r²SCAN with HSE06 band edges predicts that Fe replacing Sn in SnTe3O8 (space group Ia-3, cubic) (at the chemical potential limit most favorable to the defect) (remark: further charges may be stable) has a formation energy in the +1 charge state with the Fermi level at the valence band maximum of -0.04 eV, a formation energy in the 0 charge state with the Fermi level at the valence band maximum of 1.32 eV, a formation energy in the -1 charge state with the Fermi level at the valence band maximum of 2.64 eV, a formation energy in the -2 charge state with the Fermi level at the valence band maximum of 6.37 eV and a formation energy in the -3 charge state with the Fermi level at the valence band maximum of 10.97 eV.
r²SCAN with HSE06 band edges gives Fe on Hf's site in Cu2HfTe2Se (space group C2/m) (in the growth that favours it most) (remark: further charges may be stable) a formation energy in the -1 charge state with the Fermi level at the valence band maximum of 1.08 eV, a formation energy in the -2 charge state with the Fermi level at the valence band maximum of 1.87 eV and a formation energy in the -3 charge state with the Fermi level at the valence band maximum of 3.49 eV.
r²SCAN+rVV10 with HSE06 band edges predicts that Cu on Ag's site in AgCuAl2Te4 (space group I-42m) (in the growth that favours it most) has a formation energy in the 0 charge state with the Fermi level at the valence band maximum of -0.07 eV.
r²SCAN with HSE06 band edges gives the H interstitial in ordered AgTe0.5S1.5 (space group Cc, monoclinic) (at the chemical potential limit most favorable to the defect) (remark: further charges may be stable) a formation energy in the +1 charge state with the Fermi level at the valence band maximum of 0.06 eV, a formation energy in the 0 charge state with the Fermi level at the valence band maximum of 1.43 eV and a formation energy in the -1 charge state with the Fermi level at the valence band maximum of 2.77 eV.